Simulation summary

At the DFT (PBEsol) level, ordered LaGaTe₀.₅Se₁.₅ (space group Pm, monoclinic) (remark: doubtful) shows a static relative permittivity of 27.
According to r2SCAN meta-GGA, Ge1 Na1 O5 Sb1 (space group C2/c, monoclinic) has a static relative permittivity of 9.
At the r2SCAN meta-GGA level, RbH (space group P63/mmc) (on the lattice of CsH) shows a static relative permittivity of 10.
At the DFT (PBEsol) level, As2 Si1 Sr1 (space group I4̄2d, tetragonal) (remark: doubtful) shows a static relative permittivity of 19.
According to r2SCAN meta-GGA, F7 K1 Sn1 Zr1 (space group Pmna, orthorhombic) has a static relative permittivity of 12.
At the r2SCAN meta-GGA level, Cd3 P3 Pr1 (space group P6₃/mmc, hexagonal) shows a static relative permittivity of 28.
At the r2SCAN+U and HSE06 level, sodium iron carbonophosphate (space group P2₁/m, monoclinic) shows a static relative permittivity of 7.
At the DFT (PBEsol) level, Ba1 Cl6 Si1 (space group Fm3̄m, cubic) shows a static relative permittivity of 8.
At the r2SCAN+D4 level, Na2HOBr (space group P21/m) shows a static relative permittivity of 6.
At the DFT (PBEsol) level, SnSi4O9 (space group C2) shows a static relative permittivity of 15.
At the DFT (PBEsol) level, Br1 Cl1 F4 K6 (space group C2/m, monoclinic) shows a static relative permittivity of 7.
At the r2SCAN meta-GGA level, niobium oxyphosphate (space group Pna2₁, orthorhombic) shows a static relative permittivity of 29.
At the r2SCAN+U and HSE06 level, Al1 Fe1 La2 O6 (space group R3̄, rhombohedral) shows a static relative permittivity of 31.
At the r2SCAN and r2SCAN+rVV10 level, Bi3O2S3 (space group I4/mmm) (remark: has imaginary modes) shows a static relative permittivity of 100.
According to r2SCAN+D3(BJ), Cd1 Cl6 Cs2 Sr1 (space group Fm3̄m, cubic) has a static relative permittivity of 10.
At the DFT (PBEsol) level, Cs1 F6 Hf1 Li1 (space group P312, trigonal) shows a static relative permittivity of 6.
At the r2SCAN+rVV10 and PBEsol+U level, Ag2MnGeSe4 (space group Pmn21) shows a static relative permittivity of 12.
At the r2SCAN meta-GGA level, I1 S8 Si2 Tb3 (space group C2/c, monoclinic) shows a static relative permittivity of 15.
In experiments on unstrained ZnTiO3 (R-3), the static permittivity is 21 (ceramic, microwave frequency). According to r2SCAN meta-GGA, zinc metatitanate (space group Cmc2₁, orthorhombic) (under uniaxial strain of -1.5% in the [010] direction) has a static relative permittivity of 92.
At the DFT (PBEsol) level, ordered In₀.₂₅Ga₀.₅Al₀.₂₅P (space group P4̄2m, tetragonal) ((001) in-plane biaxial strain of +1%) (remark: doubtful) shows a static relative permittivity of 13.
When LaPO4 (P21/c) is measured, the static permittivity is 11.1 (ceramic, microwave frequency). At the revPBE level, monoclinic lanthanum phosphate shows a static relative permittivity of 15.
In experiments on ZnTe (F-43m), the static permittivity is 10.4 (zincblende). According to r2SCAN meta-GGA, ZnTe (space group F-43m) has a static relative permittivity of 11.
According to r2SCAN meta-GGA, Bi1 S3 Sc1 (space group Pnma, orthorhombic) has a static relative permittivity of 26.
According to DFT (PBEsol), Al1 O6 Sc1 Y2 (space group R3̄, rhombohedral) (under uniaxial strain of +0.8% in the [0001] direction) has a static relative permittivity of 25.